First-principles data

| Compound | Space group | Case | measured | Theory | Remark | Result |
|---|---|---|---|---|---|---|
| Zr2Ni4ZnAl | P-3m1 | - | - | DFT (r2SCAN) | - | field gradient Vzz (Zr) -5.77 ×10²¹ V/m²; field gradient's asymmetry (Zr) 0.00; quadrupole coupling size (Zr) 24.6 MHz; highest NQR line (Zr) 7.37 MHz; field gradient Vzz (Zn) 6.99 ×10²¹ V/m²; field gradient's asymmetry (Zn) 0.00 |
| YCl3 | C2/m | - | formation enthalpy = -232.69 kcal/mol, or -2.5226 eV/atom (298 K, solution calorimetry) | revPBE | it relaxed far from the starting structure | formation energy -2.30 eV/atom |
| double perovskite La2MgTiO6 | - | - | - | DFT (r2SCAN) | - | gap slope with pressure 7.1 meV/GPa; computed gap slope with log volume -1.12 eV; computed least direct gap slope with log volume -1.12 eV; hydrostatic bulk modulus 157 GPa |
| CuAmOTe | P4/nmm | - | - | hybrid DFT (HSE06) | - | computed least direct gap 0.29 eV |
| vysotskite (PdS) | P42/m | (121) surface plane, outermost layer S, subsurface S and Pd, from the bulk band edges | - | DFT (r2SCAN) | - | surface electron affinity 5.72 eV |
| Ca2YRh9 | R-3m | - | - | DFT (r2SCAN) | - | shear modulus 55.4 GPa; Young's modulus 149 GPa; Poisson ratio 0.34; density 8.84 g/cm³; hydrostatic bulk modulus 157 GPa; universal anisotropy index 0.96 |
| CuAuS2F2 | P2/c | superlattice with 2/2 periodicity | - | r2SCAN+D3(BJ)-ATM | - | density of states within about 0.4 eV of the Fermi level 0.343 states/eV per atom |
| V(110) on Ga-ended Ti2GaC(0001) (211 MAX structure) | - | - | - | r2SCAN+rVV10 | - | work of separation 4.11 J/m²; work of adhesion (at most twice the metal's surface energy) 4.11 J/m²; contact angle 66.0 degrees; spacing 2.14 Å |
| SrEuI2F2 | P4mm | - | - | r2SCAN+rVV10 | - | energy above hull 0.0 meV/atom; cohesive energy 4.63 eV/atom; density 5.64 g/cm³; formation energy with spin-orbit coupling -3.110 eV/atom |
| Lu2ScInO | P4/mmm | on the lattice of Y2ScInO | - | OFR2 | - | computed band gap 0.00 eV |
| HfZr2TaSe8 | P2/m | neutral Hf-on-Zr antisite defect (HfZr) (site 2 of 2), relative to the pure elements, supercell of 24 atoms | - | DFT (LDA) | doubtful: it includes the strain energy of another functional's geometry | formation energy 0.08 eV |
| MnNi9Ge2 | P4/mmm | - | - | DFT (r2SCAN) | - | field gradient Vzz (Mn) 0.48 ×10²¹ V/m²; field gradient's asymmetry (Mn) 0.00; quadrupole coupling size (Mn) 3.80 MHz; highest NQR line (Mn) 1.14 MHz |
| Sr6AsN2Cl3 | C2/m | - | - | r2SCAN+rVV10 | - | distance to the next valence band 0.00 eV |
| PdGeS3 | Cmc21 | - | - | r2SCAN+rVV10 | - | hole density of states mass 1.5 m_e; effective density of valence states at 300 K 4.6e+19 per cm³; distance to the next valence band 0.52 eV |
| CaGa2As2O7 | R32 | p-type conduction | - | HSE06 + SOC | - | Seebeck coefficient at 600 K (doping 1e+18 per cm³) 812 μV/K; Seebeck coefficient at 600 K (doping 1e+19 per cm³) 614 μV/K; Seebeck coefficient at 600 K (doping 1e+20 per cm³) 416 μV/K; Seebeck coefficient at 600 K (doping 1e+21 per cm³) 219 μV/K |
| Hf2VMoN2 | Amm2 | - | - | hybrid DFT (HSE06) | - | formation energy -0.93 eV/atom |